r²SCAN+rVV10 gives H1 I2 U1 (R3m, No. 160) a mean electron mass of 1.20 electron masses.